r2SCAN+rVV10 predicts that ordered In0.2Ga0.8Sb [R3m] (at a temperature of 600 K) has a lattice thermal conductivity κ_L of 6.2 W/(m K), a phonon thermal conductivity of the isotopically pure crystal of 6.2 W/(m K), a lattice thermal conductivity at a grain size of 100 nm of 3.5 W/(m K), a phonon thermal diffusivity D_ph of 4.5 mm²/s, an isochoric heat capacity per unit volume of 1.38 MJ/(m³ K) and a mode-heat-capacity-weighted average anharmonic linewidth as a percentage of frequency of 1.6.

r2SCAN gives Na2CuHgF6 [P21/c] an energy above the convex hull of 26 meV per atom, a cohesion energy of 3.40 eV/atom, a mass density of 5.23 g/cm³ and an E_form (SOC) of -2.213 eV/atom.

r2SCAN gives cubic cobalt diselenide a Bader partial charge averaged over Co sites of 0.57 e and a Bader partial charge averaged over Se sites of -0.28 e.

HSE06 gives a substitutional Cu impurity at the Cd site in ordered Cd0.2Zn0.8O [I-4m2] (substitution level 1/5) (remark: doubtful) a calculated largest eigenvalue gap in the neighborhood of the Fermi level of 1.892 eV.

MVS gives platinum monoboride [Fmmm] a near-Fermi-level density of states (DOS, window half-width ≈ 0.4 eV) of 0.117 states/eV per atom.

r2SCAN predicts that Y8ON3 [C222] has a mass density of 5.152 g/cm³, a mean nearest-neighbour (NN) spacing of 2.403 Å, a lattice parameter a of 6.792 Å, a length of lattice vector b of 10.75 Å, a lattice constant c of 6.794 Å and a mean bond length at the O site for 6-fold coordination of 2.458 Å.

r2SCAN predicts that Sc6PtZn3 [P21/m] has a magnetization M of 0.08 μB/atom.

r2SCAN gives Y3ZnC [Pm-3m] a dip position in the reflection spectrum of 700 nm and a reflectivity at the dip wavelength of 36 %.

r2SCAN+rVV10 with HSE06 band edges gives CuInTe2(001)/AlSb(100), lattice match 2 (remark: not checked against measurements) a valence band offset of CuInTe2 with respect to AlSb of 0.38 eV and a conduction band offset of CuInTe2 with respect to AlSb of -0.35 eV.

r2SCAN gives a substitutional P impurity at the Ge site (next to 1 Ge, 1 Si and 2 Sn) in ordered Sn0.4Si0.2Ge0.4 [Cm] (P doping level: 25%) a near-Fermi-level density of states (DOS, window half-width ≈ 0.4 eV) of 0.237 states/eV per atom.

r2SCAN+rVV10 predicts that sodium tetrabromogallate [Pnma] has an energy above the convex hull of 0.0 meV per atom, a cohesion energy of 2.93 eV/atom and a mass density of 3.69 g/cm³.

r2SCAN+SOC predicts that a substitutional As impurity at the Si site (site 6 of 8) in Mo2Co2Ni3Si8 [R3m] (substitution level 1/24) (remark: doubtful: it includes the strain energy of another functional's geometry) has a ΔE_sub of 0.35 eV.